Simulation summary

| crystal | symmetry | case | theory | result |
|---|---|---|---|---|
| Cu2BeSiSe4 | I-42m | P on Si's site | r²SCAN with HSE06 band edges | ZPL (h⁺ capture at q = -1) 0.97 eV; relaxation energy E_rel (hole capture, initial charge -1) 0.22 eV; average phonon energy for hole capture in charge state -1 27 meV; lower bound on the Huang–Rhys factor S for hole capture in charge state -1 7.9; classical hole capture barrier (q = -1) 0.66 eV; photoluminescence peak energy for radiative recombination of a valence-band hole with the defect in charge state -1 0.76 eV |
| Y2ScGaN | P4/mmm | - | DFT (r2SCAN) | 11 component of the elastic stiffness tensor in Voigt notation 213 GPa; 12 component of the elastic stiffness tensor in Voigt notation 33.2 GPa; 13 component of the elastic stiffness tensor in Voigt notation 52.0 GPa; 33 component of the elastic stiffness tensor in Voigt notation 207 GPa; 44 component of the elastic stiffness tensor in Voigt notation 76.8 GPa; 66 component of the elastic stiffness tensor in Voigt notation 60.3 GPa |
| RbBr(100)/cubic C(100) interface | - | - | r²SCAN+rVV10 | interfacial work of separation 0.31 J m-2; shortest interfacial contact distance 3.42 angstrom; interface dipole -0.73 eV |
| tetragonal HfTiZnIn | P4mm, no. 99 | (001)-plane biaxial strain: +1.2% | r²SCAN+SOC | volume per atom 18.4 Å^3/atom |